First-principles data

With r2SCAN+rVV10, we obtain for K2Ag2CaCl6 (space group C2/m) a volume of 27.7 Å³/atom.
Calculations on bilayer KF(H2O)2 with r2SCAN+rVV10 yield a work of separation of 0.778 J/m², a shear stiffness of 47.2 GPa/nm and a gap between the layers' outermost nuclei of 0.321 Å.